DFT results

When triclinic C15H15N3O5S (space group P-1, no. 2) is calculated with r2SCAN+rVV10, the cell volume V is 730.1 Å³ and the number of atoms in the cell is 78.
We ran r2SCAN meta-GGA on orthorhombic K2VAsO5 (space group Pmc2_1, no. 26) and found that its cell volume V is 299.5 Å³, its number of atoms in the cell is 18 and its volume per atom is 16.64 Å³.
We ran GGA-PBEsol on Mg5SnS5Se (space group Pm) and found that its cell volume V (12 atoms) is 228.4 Å³ and its volume per atom is 19.03 Å³.
We ran r2SCAN meta-GGA on orthorhombic Mg6Pt5Au (space group Cmmm, no. 65) and found that its cell volume V is 377.5 Å³ and its number of formula units Z is 2.
We ran SevenNet-0+D3(BJ) (machine-learned potential) on orthorhombic KLaHf2O6 (space group Amm2, no. 38) and found that its cell volume V (Z = 2) is 277.2 Å³.
We ran vdW-DF on rhombohedral Li2Zn2GaSb (space group R3m, no. 160) and found that its cell volume V (hexagonal axes) is 375.5 Å³, its number of formula units Z is 3 and its volume per atom is 20.86 Å³.
When orthorhombic SrCaRu2P2 (space group Imma, no. 74) is calculated with optB88-vdW, the cell volume V (24 atoms) is 545.3 Å³ and the volume per atom is 22.72 Å³.
When tetragonal Y2Au2In (space group P4/mbm, no. 127) is calculated with PET-OMAD-S (machine-learned potential), the cell volume V (Z = 2) is 226.7 Å³.
We ran r2SCAN meta-GGA on monoclinic YCrSiO5 (space group C2/c, no. 15) and found that its cell volume V (Z = 4) is 356.8 Å³.
We ran PET-OMAD-S (machine-learned potential) on In2Te (space group P-3m1) and found that its cell volume V is 88.65 Å³ and its number of atoms in the cell is 3.
We ran r2SCAN meta-GGA on Hf3NbO8 (space group Pm-3m) and found that its cell volume V (12 atoms) is 126.6 Å³.
When tetragonal CdHg4Te5 (space group I-4m2, no. 119) is calculated with Stillinger-Weber (force field), the cell volume V is 675.1 Å³, the number of formula units Z is 2 and the volume per atom is 33.75 Å³.
When tetragonal In3GaSe4 (space group I-42m, no. 121) is calculated with GGA-PBEsol, the cell volume V is 408.7 Å³ and the number of formula units Z is 2.
We ran r2SCAN meta-GGA on HfTa2W4 (space group R-3m) and found that its cell volume V (hexagonal axes, 210 atoms) is 3742 Å³.
We ran GGA-PBE on orthorhombic ordered Sn0.5Si0.5O2 (space group Pmn2_1, no. 31) and found that its cell volume V is 123.9 Å³ and its number of atoms in the cell is 12.
When orthorhombic CsCuO (space group Cmcm, no. 63) is calculated with r2SCAN meta-GGA, the cell volume V (12 atoms) is 313.0 Å³.